formula	space group	method	result
monoclinic CaTiGe2O7	C2	rigid-ion Morse (force field)	conventional cell volume (Z = 2) 278.4 Å³
Y2Zr2N3	R-3m	DFT-PBEsol	conventional cell volume (hexagonal axes) 315.2 Å³; number of formula units Z 3; volume per atom 15.01 Å³
rhombohedral WO3	R3c	DFT-r2SCAN	conventional cell volume (hexagonal axes) 323.5 Å³; number of atoms in the cell 24; volume per atom 13.48 Å³
Pb4S3Te	Cm	DFT-PBEsol	conventional cell volume (16 atoms) 533.5 Å³
tetragonal LaCo2Ni2B4	P42	DFT-PBE	conventional cell volume (18 atoms) 196.6 Å³
orthorhombic Er5Pt2Tl4	Pbam	DFT-r2SCAN	conventional cell volume 528.0 Å³; number of atoms in the cell 22
hexagonal V6NiBi2	P-62m	BEEF-vdW	conventional cell volume (Z = 1) 148.3 Å³
tetragonal Ta4RePt2	I4/mmm	DFT-r2SCAN	conventional cell volume (14 atoms) 234.8 Å³; volume per atom 16.77 Å³
rhombohedral NaCdF3	R3c	DFT-r2SCAN	conventional cell volume (hexagonal axes, Z = 6) 426.0 Å³; volume per atom 14.20 Å³
orthorhombic Lu4P3Sb	Cmmm	PET-OMat-S (machine-learned potential)	conventional cell volume 367.1 Å³; number of atoms in the cell 16
RaPbSe2	R-3m	DFT-HSE06	conventional cell volume (hexagonal axes, 12 atoms) 412.5 Å³
MgCu2-type ScAl2	-	AM05	conventional cell volume (Z = 8) 427.0 Å³
CsCl-type YAs	Pm-3m	PET-OMat-S (machine-learned potential)	conventional cell volume (2 atoms) 45.87 Å³; volume per atom 22.94 Å³
hexagonal Ti2OSe2	P63/m	r2SCAN+rVV10	conventional cell volume 536.7 Å³; number of formula units Z 6
triclinic Sc15RuW16N48	P1	DFT-r2SCAN	conventional cell volume 924.0 Å³; number of atoms in the cell 80; volume per atom 11.55 Å³
GeSe	Ibam	rev-vdW-DF2	conventional cell volume 389.5 Å³; number of atoms in the cell 16
orthorhombic Cu2PbSnSeTe3	Ama2	PET-OMat-S (machine-learned potential)	conventional cell volume 1014 Å³; number of atoms in the cell 32
rhombohedral double perovskite Ba2BiTaO6	-	r2SCAN+rVV10	conventional cell volume (hexagonal axes) 468.6 Å³; number of atoms in the cell 30; volume per atom 15.62 Å³
orthorhombic Na2Pd2In	Immm	r2SCAN+rVV10	conventional cell volume 213.1 Å³; number of formula units Z 2
monoclinic ZnGaAlS2O2	C2	MACE-MPA-0 (machine-learned potential)	conventional cell volume (Z = 2) 234.3 Å³
orthorhombic Hf2CoIr3Si4	C222	MACE-MPA-0 (machine-learned potential)	conventional cell volume 300.8 Å³; number of formula units Z 2
tetragonal CoVAl	I4mm	DFT-r2SCAN	conventional cell volume 73.29 Å³; number of formula units Z 2
orthorhombic W2Co3Al	Cmmm	DFT-HSE06	conventional cell volume 146.5 Å³; number of atoms in the cell 12
monoclinic Ni8Cu2Au	C2/m	EAM (force field)	conventional cell volume 254.3 Å³; number of formula units Z 2